Computed values

r²SCAN gives CuInSnS₄ thiospinel (Imma, No. 74) a cell volume V of 582.4 Å³ and a number of atoms in the cell of 28.
PET-MAD-S 1.6 (machine-learned potential) gives CdZn₃O₄ (Pm, No. 6) a cell volume V of 102.4 Å³ and a number of formula units Z of 1.